First-principles data

Compound  Space group  Theory  Result
Ca-Mg-Au compound CaMg2Au2  No. 139  PET-MAD-S 1.6 (machine-learned potential)  conventional cell volume (10 atoms) 223.5 Å³
BaAl2Si2 (barium aluminum silicide)  No. 62  DFT (PBE)  cell volume (Z = 4) 472.7 Å³
CaTiGeO5  No. 15  hybrid DFT (HSE06)  unit cell volume 387.8 Å³; number of atoms in the cell 32; volume per atom 12.12 Å³
V4MoIr5  P4/mmm  DFT (PBEsol)  unit cell volume 136.6 Å³; number of atoms in the cell 10
Fe2Pt2PdNi3  C2/m  DFT (r2SCAN)  conventional cell volume 206.2 Å³; number of atoms in the cell 16
Mg2SeTe  No. 122  MACE-MPA-0 (machine-learned potential)  unit-cell volume (16 atoms) 485.6 Å³
CsTiO6I  No. 149  DFT (r2SCAN)  unit cell volume (9 atoms) 157.7 Å³
NbMo4WCN5  No. 6  PET-MAD-S 1.6 (machine-learned potential)  unit cell volume 123.7 Å³; number of formula units Z 1
Fe-Pd compound FePd7  No. 225  DFT (LDA)  cell volume 445.7 Å³; number of atoms in the cell 32
Cd5SSe4  No. 87  PET-OMat-S (machine-learned potential)  unit cell volume 463.8 Å³; number of formula units Z 2
Cs2K3AgO2Te  No. 115  DFT (PBEsol)  cell volume 299.1 Å³; number of atoms in the cell 9
Ni-Ag-In compound NiAgIn4  No. 123  DFT (r2SCAN)  unit cell volume (6 atoms) 129.7 Å³
Cs2RbK(O2)2  No. 187  DFT (r2SCAN)  unit cell volume 180.7 Å³; number of formula units Z 1
SrCu2Si2 (strontium copper silicide)  No. 139  DFT (PBEsol)  unit-cell volume (10 atoms) 168.1 Å³
URu2Si2 (uranium ruthenium silicide)  No. 139  r2SCAN+D3  unit-cell volume (10 atoms) 163.3 Å³
Cu-Pd-Sn compound CuPdSn8  No. 21  PET-OMat-S (machine-learned potential)  unit cell volume 499.5 Å³; number of formula units Z 2
Cs2LiMoF6  Fm-3m  CHGNet 0.3.0+D3(BJ) (machine-learned potential)  cell volume V 669.4 Å³; number of formula units Z 4; volume per atom 16.73 Å³
chalcopyrite CuAlTe2  -  DFT (PBEsol)  unit cell volume 430.9 Å³; number of atoms in the cell 16; volume per atom 26.93 Å³
Ag3AuTeSe  R3  PET-OMat-S (machine-learned potential)  cell volume V (hexagonal axes, Z = 3) 446.0 Å³; volume per atom 24.78 Å³
Ba2TiSnO6 (barium titanium tin oxide)  No. 123  DFT (PBEsol)  conventional cell volume 134.2 Å³; number of formula units Z 1
NiCo2SnO6  P-1  r2SCAN+U+rVV10  cell volume 411.2 Å³; number of atoms in the cell 40
MgNiSi (magnesium nickel silicide)  No. 129  DFT (r2SCAN)  unit cell volume (6 atoms) 89.24 Å³
Cs2RbSn3Br9 (cesium rubidium tin bromide)  No. 164  DFT (PBE)  unit cell volume (15 atoms) 611.0 Å³
Lu2W3O12 (lutetium tungsten oxide)  No. 15  DFT (PBEsol)  volume of the conventional unit cell 878.9 Å³; number of atoms in the cell 68